crystal & space group & functional & heat capacity at constant volume (50 K) [J/(mol K)] & heat capacity at constant volume (100 K) [J/(mol K)] & heat capacity at constant volume (200 K) [J/(mol K)] & heat capacity at constant volume (298 K) [J/(mol K)] & heat capacity at constant volume (600 K) [J/(mol K)] & heat capacity at constant volume (1000 K) [J/(mol K)] \\
\hline
BaGa2Se4 & I422 & r²SCAN+rVV10 & 70.0 & 122.5 & 156.8 & 165.9 & 172.2 & 173.6 \\
CoFeGe2O6 & No. 15 & r²SCAN+U & 23 & 75 & 147 & 185 & 228 & 241 \\
stannite Cu2CdSnSe4 & I-42m & r2SCAN & 81.6 & 144.8 & 182.4 & 191.2 & 197.6 & 199.2 \\
AuGeS & Pmn2$_{1}$ & r2SCAN & 25.2 & 49.2 & 66.0 & 70.5 & 73.8 & 74.4 \\
CuAuAl$_{2}$S$_{4}$ & I-42m & r2SCAN & 52.8 & 96.8 & 152.8 & 174.4 & 192.8 & 196.8 \\
In$_{2}$CrVO$_{6}$ & R3 & r²SCAN+U & 22 & 68 & 149 & 191 & 232 & 243 \\
TiTa$_{3}$O$_{6}$ & R-3 & r²SCAN+U & 22 & 73 & 152 & 192 & 232 & 243 \\
TaOBr$_{2}$Cl & C2/m & r²SCAN+rVV10 & 44.0 & 76.0 & 102.5 & 112.0 & 121.0 & 123.0 \\
BiIn2TaO8 & Cmmm & r2SCAN & 42 & 104 & 188 & 234 & 280 & 292 \\
BaBiAlO4 & P21/m & r2SCAN & 39.9 & 72.8 & 113.4 & 136.5 & 162.4 & 170.1 \\
Li$_{5}$TaO$_{5}$ & C2/m & r2SCAN & 16 & 60 & 153 & 202 & 252 & 266 \\
MgCd$_{2}$O$_{3}$ & Cc & r2SCAN & 30.6 & 57.0 & 99.0 & 121.2 & 141.6 & 146.4 \\
YZnAsO & R-3m & r2SCAN & 22.8 & 53.2 & 80.4 & 89.6 & 97.2 & 98.8 \\
Cd$_{2}$Sb$_{2}$O$_{7}$ & Fd-3m & r2SCAN & 38 & 95 & 170 & 210 & 254 & 266 \\
CoTiTeO$_{6}$ & P-31c & r²SCAN+U & 19.8 & 58.5 & 124.2 & 163.8 & 205.2 & 216.9 \\
FeAl$_{2}$B$_{2}$ & P4/mbm & r2SCAN & 4.0 & 25.5 & 67.0 & 90.0 & 114.0 & 120.5 \\